We ran DFT-r2SCAN on Li6O(PO4)Br [F-43m] and found that its rms atomic displacement of lithium per Cartesian direction at 298 K is 0.146 Å, its rms atomic displacement of phosphorus per Cartesian direction at 298 K is 0.073 Å, its rms atomic displacement of oxygen per Cartesian direction at 298 K is 0.088 Å and its rms atomic displacement of bromine per Cartesian direction at 298 K is 0.111 Å.